First-principles data

Compound  Symmetry  Theory  Result
monoclinic SnGe3Se4  Pm, No. 6  rev-vdW-DF2  conventional cell volume 195.3 Å³; number of formula units Z 1; volume per atom 24.41 Å³
rhombohedral GaBiSnTe4  R3m, No. 160  rev-vdW-DF2  conventional cell volume (hexagonal axes, 21 atoms) 653.3 Å³
WNb2Pt  Amm2  DFT-PBEsol  unit cell volume 261.5 Å³; number of formula units Z 4
schreibersite (Fe3P)  -  r2SCAN, at 300 K with vibrations  cell volume V (Z = 8) 369.0 Å³